Simulation summary

Compound & Space group & Method & Result \\
\hline
PdCu$_{4}$Zn$_{4}$ & I4/mmm, no. 139 & r²SCAN & elastic modulus c$_{11}$ 216 GPa; elastic modulus c$_{12}$ 74.8 GPa; elastic modulus c$_{13}$ 130 GPa; elastic modulus c$_{33}$ 162 GPa; elastic modulus c$_{44}$ 76.7 GPa; elastic modulus c$_{66}$ 18.2 GPa \\
NbSe$_{3}$ & P2$_{1}$/m, no. 11 & r2SCAN+rVV10 & elastic modulus c$_{46}$ 0.1 GPa \\
ScInO3 & R-3 & r²SCAN & elastic modulus c$_{15}$ -0.3 GPa \\
Y$_{5}$HfP$_{6}$ & C2/m, no. 12 & r²SCAN & elastic modulus c$_{46}$ 21.1 GPa \\